DFT results

## RbBiClF6 (space group P-1)
G₀W₀@HSE06 results
lowest direct HSE06+G0W0 bandgap: 5.26 eV
excess of the smallest direct quasiparticle bandgap over the fundamental one in one-shot GW from HSE06: 0.34 eV

## rock-salt magnesium selenide (space group Fm-3m)
G₀W₀@HSE06 results
lowest direct HSE06+G0W0 bandgap: 4.45 eV
excess of the smallest direct quasiparticle bandgap over the fundamental one in one-shot GW from HSE06: 0.74 eV
experimental value: MgSe (zinc blende, F-43m): band gap 4.05 eV (300 K)